Calculations on cubic SnLa3C (space group Pm-3m) with r2SCAN meta-GGA yield a n(La 5d) per atom summed over filled states of 2.0, a n(La 4f) per atom summed over filled states of 0.2, a DOS-weighted average of E − EF over occupied La 4f states of -1.46 eV, a n(Sn 5s) per atom summed over filled states of 1.4, a DOS-weighted average of E − EF over occupied Sn 5s states of -7.05 eV and a n(Sn 5p) per atom summed over filled states of 3.1.
With r2SCAN meta-GGA, we obtain for tetragonal AuAg4Ca5 (space group P4/mmm) a calculated band gap including spin-orbit coupling of 0.00 eV.